1. monoclinic MoTi3C2N2 in C2: DFT-r2SCAN unit cell volume 158.9 Å³, number of atoms in the cell 16, volume per atom 9.932 Å³
2. Hg2InGa2AlS8 in C2: DFT-r2SCAN unit cell volume 667.2 Å³, number of formula units Z 2, volume per atom 23.83 Å³
3. CoS2 in Pa-3: DFT-PBEsol unit cell volume 157.2 Å³, number of atoms in the cell 12
4. tetragonal Cd4MgO5 in I-4: r²SCAN+D4 unit cell volume 302.7 Å³, number of formula units Z 2
5. BaAgCuGeS4 in I-4: DFT-r2SCAN volume of the unit cell (Z = 2) 360.0 Å³
6. orthorhombic Pt4CoFe5 in Cmmm: SevenNet-l3i5 (machine-learned potential) unit cell volume 268.0 Å³, number of formula units Z 2, volume per atom 13.40 Å³
7. orthorhombic Al4GaY2Si in Amm2: DFT-r2SCAN unit cell volume (16 atoms) 304.0 Å³
8. K2NiF4-type caesium tetrachlorocadmate in I4/mmm: DFT-r2SCAN unit cell volume (14 atoms) 475.7 Å³, volume per atom 33.98 Å³
9. α-zirconium in P6_3/mmc: MACE-MPA-0 (machine-learned potential) unit-cell volume 46.93 Å³, number of atoms in the cell 2
10. hexagonal AuYSi in P-62m: PET-OMat-S (machine-learned potential) volume of the conventional unit cell 178.4 Å³, number of atoms in the cell 9, volume per atom 19.82 Å³
11. tetragonal VK3O8 in I-42m: r²SCAN+D3(BJ) conventional cell volume 333.7 Å³, number of formula units Z 2, volume per atom 13.91 Å³
12. cubic strontium titanium oxide: DFT-PBEsol unit-cell volume (5 atoms) 58.79 Å³, volume per atom 11.76 Å³
13. hexagonal CuTa in P-6m2: DFT-PBE unit cell volume 31.31 Å³, number of formula units Z 1, volume per atom 15.66 Å³
14. rhombohedral AlFeBi2O6 in R-3: DFT-PBE volume of the unit cell (hexagonal axes) 358.9 Å³, number of formula units Z 3, volume per atom 11.96 Å³
15. tetragonal VTi2C2N in I4mm: DFT (LDA) volume of the unit cell (Z = 2) 109.5 Å³
16. orthorhombic PaCuRbSe3 in Cmcm: r²SCAN+rVV10 cell volume V (24 atoms) 665.0 Å³
17. tetragonal Ru3Ta2Lu in P4/mmm: PET-OMAD-S (machine-learned potential) unit cell volume (Z = 1) 98.64 Å³, volume per atom 16.44 Å³
18. Ta5Ti2C6Si in R3m: DFT-PBEsol cell volume (hexagonal axes, 42 atoms) 484.2 Å³
19. orthorhombic K4SiGeSb4 in I222: DFT-PBEsol unit-cell volume 714.5 Å³, number of formula units Z 2, volume per atom 35.72 Å³
20. cubic Ti2Ni in Fm-3m: MACE-MPA-0 (machine-learned potential) unit-cell volume 194.7 Å³, number of formula units Z 4
21. tetragonal WTi3CN3 in P4/mmm: SevenNet-l3i5 (machine-learned potential) unit cell volume 78.96 Å³, number of formula units Z 1
22. tetragonal SnCu in I4/mmm: r²SCAN+rVV10 conventional cell volume 150.9 Å³, number of formula units Z 4
23. monoclinic Au2HgSiSe2S2 in C2: DFT-r2SCAN conventional cell volume 412.5 Å³, number of formula units Z 2
24. orthorhombic RuWN2 in Pmm2: DFT (LDA) cell volume (4 atoms) 40.77 Å³